First-principles data

NH₄Y(C₂O₄)(SO₄)·H₂O [P2₁/c] by r2SCAN+rVV10 -> electron density-of-states effective mass 4.1 mₑ, CB effective density of states at 300 K 2.1e+20 cm^-3, E_CB2 − E_CB1 0.00 eV, effective mass (holes) 17 mₑ, hole DOS effective mass 14 mₑ, effective density of states at the valence band edge at 300 K 1.4e+21 cm^-3
AuCeCsTe₃ [Cmcm] by r2SCAN+rVV10 -> electron density-of-states effective mass 37 mₑ, CB effective density of states at 300 K 5.5e+21 cm^-3, E_CB2 − E_CB1 0.00 eV, effective mass (holes) 1.1 mₑ, hole DOS effective mass 2.2 mₑ, effective density of states at the valence band edge at 300 K 8.4e+19 cm^-3
CrMg₂N₃ [Cmc2₁] by r²SCAN -> electron density-of-states effective mass 1.8 mₑ, CB effective density of states at 300 K 6.3e+19 cm^-3, energy difference from the first conduction band to the next with the same spin 0.92 eV, energy separation to the opposite-spin conduction band minimum 0.90 eV, effective mass (holes) 4.8 mₑ, hole DOS effective mass 4.3 mₑ
FeMnMg₁₄O₁₆ [P4/mmm] by r2SCAN+U -> electron density-of-states effective mass 16 mₑ, CB effective density of states at 300 K 1.6e+21 cm^-3, energy difference from the first conduction band to the next with the same spin 0.00 eV, effective mass (holes) 3.0 mₑ, hole DOS effective mass 3.3 mₑ, effective density of states at the valence band edge at 300 K 1.5e+20 cm^-3
Er₂SmRb₃S₆ [C2/m] by r2SCAN+rVV10 -> electron density-of-states effective mass 1.3 mₑ, CB effective density of states at 300 K 3.8e+19 cm^-3, E_CB2 − E_CB1 0.48 eV, effective mass (holes) 0.90 mₑ, hole DOS effective mass 1.7 mₑ, effective density of states at the valence band edge at 300 K 5.8e+19 cm^-3
Mn3Sn(PO4)4 [Pm] by r2SCAN+U -> electron density-of-states effective mass 4.8 mₑ, CB effective density of states at 300 K 2.6e+20 cm^-3, energy difference from the first conduction band to the next with the same spin 0.25 eV, effective mass (holes) 3.9 mₑ, hole DOS effective mass 5.6 mₑ, effective density of states at the valence band edge at 300 K 3.3e+20 cm^-3
MoSc₃N₄ [P2/c] by r²SCAN -> electron density-of-states effective mass 1.4 mₑ, CB effective density of states at 300 K 4.2e+19 cm^-3, energy difference from the first conduction band to the next with the same spin 0.26 eV, effective mass (holes) 1.0 mₑ, hole DOS effective mass 1.2 mₑ, effective density of states at the valence band edge at 300 K 3.3e+19 cm^-3
NiSiB₂O₆ [R3̄] by r2SCAN+U -> electron density-of-states effective mass 13 mₑ, CB effective density of states at 300 K 1.2e+21 cm^-3, energy difference from the first conduction band to the next with the same spin 0.01 eV, energy separation to the opposite-spin conduction band minimum 1.98 eV, effective mass (holes) 2.3 mₑ, hole DOS effective mass 6.7 mₑ
InLa₅Se₈ [I4̄] by r2SCAN+rVV10 -> electron density-of-states effective mass 0.82 mₑ, CB effective density of states at 300 K 1.9e+19 cm^-3, E_CB2 − E_CB1 0.20 eV, effective mass (holes) 0.76 mₑ, hole DOS effective mass 1.2 mₑ, effective density of states at the valence band edge at 300 K 3.2e+19 cm^-3
GaPSe₄ [P222] by r2SCAN+rVV10 -> electron density-of-states effective mass 1.6 mₑ, CB effective density of states at 300 K 5.2e+19 cm^-3, E_CB2 − E_CB1 0.08 eV, effective mass (holes) 1.4 mₑ, hole DOS effective mass 1.4 mₑ, effective density of states at the valence band edge at 300 K 4.1e+19 cm^-3
Zr₃Bi₄Ba₈O₂₄ [I4/mmm] by r²SCAN -> electron density-of-states effective mass 0.60 mₑ, CB effective density of states at 300 K 1.2e+19 cm^-3, E_CB2 − E_CB1 0.49 eV, effective mass (holes) 2.6 mₑ, hole DOS effective mass 5.2 mₑ, effective density of states at the valence band edge at 300 K 2.9e+20 cm^-3
In₂AuCuS₄ [Fmm2] by r²SCAN -> electron density-of-states effective mass 0.24 mₑ, CB effective density of states at 300 K 2.9e+18 cm^-3, E_CB2 − E_CB1 1.57 eV, effective mass (holes) 1.9 mₑ, hole DOS effective mass 2.5 mₑ, effective density of states at the valence band edge at 300 K 9.9e+19 cm^-3
C₁₀H₁₂CuN₈O [P1̄] by r2SCAN+rVV10 -> electron density-of-states effective mass 20 mₑ, CB effective density of states at 300 K 2.3e+21 cm^-3, energy difference from the first conduction band to the next with the same spin 1.18 eV, hole DOS effective mass 19 mₑ, effective density of states at the valence band edge at 300 K 2e+21 cm^-3, splitting between the top valence band and the next same-spin band 0.22 eV
lanthanum chromate(V) (LaCrO₄) [P2₁/c] by r2SCAN+U -> electron density-of-states effective mass 6.2 mₑ, CB effective density of states at 300 K 3.9e+20 cm^-3, energy difference from the first conduction band to the next with the same spin 0.00 eV, energy separation to the opposite-spin conduction band minimum 0.90 eV, effective mass (holes) 9.8 mₑ, hole DOS effective mass 10 mₑ
VZnBi₂O₆ [P4mm] by r2SCAN+U -> electron density-of-states effective mass 0.41 mₑ, CB effective density of states at 300 K 6.6e+18 cm^-3, energy difference from the first conduction band to the next with the same spin 0.65 eV, effective mass (holes) 4.2 mₑ, hole DOS effective mass 7.6 mₑ, effective density of states at the valence band edge at 300 K 5.3e+20 cm^-3
VUCsO₆ [P2₁/c] by r²SCAN -> electron density-of-states effective mass 7.9 mₑ, CB effective density of states at 300 K 5.6e+20 cm^-3, E_CB2 − E_CB1 0.00 eV, effective mass (holes) 6.2 mₑ, hole DOS effective mass 6.5 mₑ, effective density of states at the valence band edge at 300 K 4.2e+20 cm^-3
Th₂NBr₃ [C2/m] by r2SCAN+rVV10 -> electron density-of-states effective mass 5.9 mₑ, CB effective density of states at 300 K 3.6e+20 cm^-3, energy difference from the first conduction band to the next with the same spin 0.15 eV, effective mass (holes) 11 mₑ, hole DOS effective mass 9.5 mₑ, effective density of states at the valence band edge at 300 K 7.3e+20 cm^-3
TbNd₂Cs₃Te₆ [C2/m] by r2SCAN+rVV10 -> electron density-of-states effective mass 1.2 mₑ, CB effective density of states at 300 K 3.4e+19 cm^-3, E_CB2 − E_CB1 0.27 eV, effective mass (holes) 0.55 mₑ, hole DOS effective mass 1.1 mₑ, effective density of states at the valence band edge at 300 K 2.8e+19 cm^-3
Mn₃Fr₄F₁₀ [I4/mmm] by r2SCAN+U -> electron density-of-states effective mass 0.39 mₑ, CB effective density of states at 300 K 6.1e+18 cm^-3, energy difference from the first conduction band to the next with the same spin 0.66 eV, effective mass (holes) 30 mₑ, hole DOS effective mass 14 mₑ, effective density of states at the valence band edge at 300 K 1.3e+21 cm^-3
C12H8CdN2O5 [P-1] by r2SCAN+rVV10 -> electron density-of-states effective mass 4.1 mₑ, CB effective density of states at 300 K 2.1e+20 cm^-3, E_CB2 − E_CB1 0.47 eV, effective mass (holes) 7.0 mₑ, hole DOS effective mass 8.0 mₑ, effective density of states at the valence band edge at 300 K 5.6e+20 cm^-3
K2HgAuCl6 [C2/m] by r2SCAN+rVV10 -> electron density-of-states effective mass 11 mₑ, CB effective density of states at 300 K 8.6e+20 cm^-3, energy difference from the first conduction band to the next with the same spin 1.11 eV, effective mass (holes) 7.6 mₑ, hole DOS effective mass 7.0 mₑ, effective density of states at the valence band edge at 300 K 4.7e+20 cm^-3
SnCs₂As₂ [Ibam] by r2SCAN+rVV10 -> electron density-of-states effective mass 3.5 mₑ, CB effective density of states at 300 K 1.6e+20 cm^-3, E_CB2 − E_CB1 0.01 eV, effective mass (holes) 1.1 mₑ, hole DOS effective mass 1.1 mₑ, effective density of states at the valence band edge at 300 K 2.8e+19 cm^-3
NbPbRbS₄ [P2₁/m] by r2SCAN+rVV10 -> electron density-of-states effective mass 3.8 mₑ, CB effective density of states at 300 K 1.9e+20 cm^-3, E_CB2 − E_CB1 0.00 eV, effective mass (holes) 1.2 mₑ, hole DOS effective mass 1.9 mₑ, effective density of states at the valence band edge at 300 K 6.8e+19 cm^-3
barium yttrium niobate (Ba₂YNbO₆) [C2/m] by r²SCAN -> electron density-of-states effective mass 3.8 mₑ, CB effective density of states at 300 K 1.9e+20 cm^-3, E_CB2 − E_CB1 0.00 eV, effective mass (holes) 2.7 mₑ, hole DOS effective mass 10 mₑ, effective density of states at the valence band edge at 300 K 8.5e+20 cm^-3